First-principles data

PdIr2Si2 (C2/m, No. 12) was studied in BEEF-vdW, where its cell volume V equals 149.0 Å³ and its number of atoms in the cell equals 10. K2CaSc2S5 (P21/m, No. 11) was studied in r2SCAN+rVV10, where its cell volume V equals 458.0 Å³ and its number of formula units Z equals 2. Within r2SCAN+rVV10, GeSb2O7 (C2/c) is found to have a cell volume V of 860.8 Å³, a number of atoms in the cell of 80 and a volume per atom of 10.76 Å³. Within r2SCAN+rVV10, SnIr2O7 (P21/c, No. 14) is found to have a cell volume V of 438.4 Å³, a number of formula units Z of 4 and a volume per atom of 10.96 Å³.